Within DFT (r2SCAN), rhombohedral sodium platinum fluoride NaPtF6 in No. 148 is found to have a conventional cell volume (hexagonal axes, 24 atoms) of 341.5 Å³. Within DFT-PBEsol, hexagonal zinc germanide Zn3Ge in No. 194 is found to have a cell volume V (8 atoms) of 125.5 Å³ and a volume per atom of 15.69 Å³.